Computed values

Compound, Symmetry, Theory, Result
Ir2Ga2Ge, P-4c2, r²SCAN, unit cell volume 311.6 Å³; number of atoms in the cell 20
PdSi3, No. 64, r²SCAN, cell volume 482.9 Å³; number of atoms in the cell 32; volume per atom 15.09 Å³
ordered Sr0.75Ca0.25S, No. 65, r²SCAN+rVV10, cell volume 418.2 Å³; number of atoms in the cell 16
Tl5AsS4, No. 36, GGA-PBEsol, unit-cell volume (Z = 4) 1107 Å³; volume per atom 27.67 Å³
rocksaline MgMoN2, -, HSEsol, unit cell volume (Z = 2) 74.80 Å³
CdSiCS, P3m1, GGA-PBEsol, unit-cell volume (4 atoms) 61.80 Å³; volume per atom 15.45 Å³
Mo3TiN4, Pm-3m, vdW-DF-cx, unit cell volume (Z = 1) 78.46 Å³; volume per atom 9.808 Å³
Zr5TiN2, P2/m, r²SCAN, volume of the conventional unit cell 279.8 Å³; number of atoms in the cell 16
AlB2-type YB2, P6/mmm, GGA-PBEsol, volume of the unit cell (3 atoms) 35.47 Å³
CsZnTlF4, No. 107, WC, unit-cell volume (Z = 2) 251.1 Å³
D022 TiAl3, I4/mmm, LAK, cell volume V 126.6 Å³; number of formula units Z 2; volume per atom 15.83 Å³
SnSi3C4, P-43m, PET-MAD-S 1.6 (machine-learned potential), unit cell volume 93.30 Å³; number of formula units Z 1